DFT results

- Zr₅HfC₆(131) surface (space group C2/m), Zr5HfC6-terminated, with Zr5HfC6 beneath: r²SCAN outward relaxation of surface C atoms relative to the slab center -0.02 Å, outward relaxation of surface Zr atoms relative to the slab center -0.08 Å, outward relaxation of surface Hf atoms relative to the slab center -0.12 Å
- CdBa₂Te₂F₂ (space group P4̄m2): r2SCAN+rVV10 average Bader volume of Ba 25.5 Å³, average Bader volume of Cd 23.6 Å³, average Bader volume of Te 45.5 Å³, average Bader volume of F 15.0 Å³